formula, space group, method, result
AuCo2Sn, P-6m2, PW91, volume of the unit cell (4 atoms) 68.45 Å³
MoNpO6Tl, P-31c, r2SCAN+U, conventional cell volume 312.3 Å³; number of atoms in the cell 18
CuGeSr, P6_3/mmc, DFT-HSE06, cell volume (Z = 2) 143.1 Å³; volume per atom 23.85 Å³
CrFe9Mn6Ti6Zr2, R-3m, DFT-r2SCAN, unit cell volume (hexagonal axes) 1008 Å³; number of atoms in the cell 72; volume per atom 14.00 Å³
Li16Mn7O48Te8V, R3, r2SCAN+U, "unit-cell volume (hexagonal axes, 240 atoms) 2263 Å³"
FeMnZr, Amm2, DFT-r2SCAN, unit-cell volume 375.1 Å³; number of atoms in the cell 24
In2MoO5, C2/c, DFT-HSE06, cell volume 401.9 Å³; number of atoms in the cell 32
Au2Zn2F7, C2/m, DFT-PBEsol, volume of the unit cell 397.3 Å³; number of atoms in the cell 22
HfPdPtSi2Zr, Pmc2_1, DFT-PBEsol, unit cell volume (Z = 2) 190.8 Å³
CeTe3, Cmcm, LAK, volume of the conventional unit cell (16 atoms) 551.2 Å³
Pd2W, Immm, DFT-r2SCAN, unit cell volume 88.96 Å³; number of atoms in the cell 6
O5Rb4SbV, Cm, PBE+U, volume of the conventional unit cell 561.7 Å³; number of formula units Z 2
CoW, Pmma, DFT-r2SCAN, cell volume V (4 atoms) 51.25 Å³; volume per atom 12.81 Å³
GaAlAs2, R-3m, DFT-r2SCAN, "unit cell volume (hexagonal axes, 12 atoms) 224.0 Å³"
CrTi5, Cmmm, DFT-PBEsol, volume of the conventional unit cell 187.2 Å³; number of formula units Z 2
As2BiSbSeTe5, Cm, PBE+D3(BJ), cell volume 588.4 Å³; number of formula units Z 2; volume per atom 29.42 Å³
ordered Sn0.5Ge0.25Si0.25, P2_1/m, DFT (LDA), cell volume V 211.7 Å³; number of atoms in the cell 8
Pd6GaGe, I-42m, DFT-r2SCAN, conventional cell volume (16 atoms) 236.8 Å³; volume per atom 14.80 Å³
As3Li7Pt2, Imm2, DFT-r2SCAN, unit cell volume (Z = 2) 333.6 Å³
O8Si2TaY, I-4m2, MACE-MPA-0 (machine-learned potential), unit-cell volume (Z = 2) 274.1 Å³
vanadium dioxide, C2/m, DFT-HSE06, cell volume 185.5 Å³; number of formula units Z 6; volume per atom 10.31 Å³
CoFeNaO3, Cc, DFT-r2SCAN, volume of the conventional unit cell 305.8 Å³; number of atoms in the cell 24; volume per atom 12.74 Å³
GeO4Sn, P-3m1, rVV10, cell volume 75.59 Å³; number of formula units Z 1
Cl4CuHg, P-4m2, PBE+D3(BJ), unit cell volume 153.4 Å³; number of formula units Z 1